We ran TM on antifluorite Ca₂Sn and found that its calculated energy band gap is 0.6 eV. In the lab, Ca2Sn (PbCl2 type, Pnma) shows a band gap of 0.9 eV.
When C8H14ClN3O4 (P-1) is calculated with r2SCAN+rVV10, the electric field gradient Vzz at Cl is 4.31 ×10²¹ V/m², the ηQ(Cl) is 0.37, the magnitude of the Cl quadrupole coupling constant is 8.51 MHz and the frequency of the uppermost Cl NQR line is 4.35 MHz.
When As₃Ga₂In₂P (Fmm2) is calculated with MACE-MPA-0 (machine-learned potential), the ω_max(Γ) of the simulation cell is 316.5 1/cm.
When AsS₂Te (P1) is calculated with r2SCAN+rVV10, the dν/dP of the highest-wavenumber mode is -5.5 cm-1/GPa, the Grüneisen parameter γi of the highest-wavenumber mode is -0.12, the lowest Grüneisen parameter among modes from 50 cm-1 upward is -0.9 and the elastic bulk modulus is 7.9 GPa.
When Cs5PuO6 (C2/m) is calculated with r2SCAN+U, the opposite-spin valence band edge below the VBM is 0.02 eV and the energy of the other spin channel's band edge above the conduction band minimum is 0.24 eV.
When F₂OZn₂ (Ibam) is calculated with r2SCAN + SOC, the SOC-induced valence-band spin splitting is 0.00 meV, the valence-band linear Rashba/Dresselhaus spin-splitting coefficient is 0.00 eV Å, the SOC-induced conduction-band spin splitting is 0.00 meV and the SOC-induced spin-splitting parameter α (conduction band) is 0.00 eV Å.
When the (001) surface of Ba3Cu2Si4 (C2/m) (8.7 Å film) is calculated with DFT (LDA), the work function is 2.9 eV.
We ran r2SCAN+rVV10 shifted to the HSE06 gap on FrS₄Tl (P1) and found that its n(0) is 2.38, its high-frequency dielectric constant is 5.67, its refractive index at a wavelength of 589 nm is 2.72, its birefringence in the long-wavelength limit is 0.342, its birefringence value (Δn) at λ = 589 nm is 0.510 and its E_onset (direct absorption, α = 1/μm) is 2.25 eV.
We ran DFT-PBEsol on MnFeB8 (P2/m) and found that its cell volume per atom is 7 A^3/atom.
When WMoTe2Se2 (P3m1) (at 300 K) is calculated with r2SCAN+rVV10, the median group velocity of heat-carrying phonons along the direction of highest thermal conductivity is 2.1 km s⁻¹ and the median relaxation time of heat-carrying phonons along the highest-κ direction is 40 ps.
We ran PBEsol+DMFT on Ba2CuO3 (Immm) and found that its long-time d-shell moment in the paramagnet (maximum over sites) is 0.053 Bohr magnetons, its largest unscreened (instantaneous) d-shell local moment is 0.689 Bohr magnetons and its QP mass enhancement is 1.200.
When cubic cadmium sulfide (111)A grown on trigonal GST(0001) is calculated with r2SCAN+rVV10 with HSE06 band edges, the band offset VBM(CdS) − VBM(Ge₂Sb₂Te₅) is -0.80 eV and the band offset CBM(CdS) − CBM(Ge₂Sb₂Te₅) is 0.98 eV.
When YPd2Sn2 (P4/nmm) is calculated with SG4, the cell volume per atom is 21 A^3/atom.
When CsPrS₄Ti (P2₁/m) is calculated with r2SCAN+rVV10 shifted to the HSE06 gap, the n(0) is 2.26, the high-frequency dielectric constant is 5.13, the refractive index at a wavelength of 589 nm is 2.41, the birefringence in the long-wavelength limit is 0.104, the birefringence value (Δn) at λ = 589 nm is 0.139 and the Vd is 11.
We ran DFT-r2SCAN on BaPt4In (F-43m) and found that its imaginary part of the interband dielectric function at 3 eV is 16 and its imaginary part of the interband dielectric function at 5 eV is 7.0.
When holes in the valence band of MgO₆PdPt₂ (Cmmm) is calculated with r2SCAN + SOC (remark: The undoped crystal's own electrons and holes change the coefficient by 10 μV/K or more up to 10¹⁹ per cm³ at 900 K, and the second set's often at heavier doping and lower temperature too. Those values hang on the gap, and on giving electrons and holes the same relaxation time. r2SCAN usually makes a gap too narrow. HSE06 gives these bands a gap of 2.18 eV), the Seebeck coefficient (1e+18 cm⁻³ doping, 900 K) is 390 μV/K, the Seebeck coefficient (1e+19 cm⁻³ doping, 900 K) is 537 μV/K, the Seebeck coefficient (1e+20 cm⁻³ doping, 900 K) is 356 μV/K and the Seebeck coefficient (1e+21 cm⁻³ doping, 900 K) is 152 μV/K.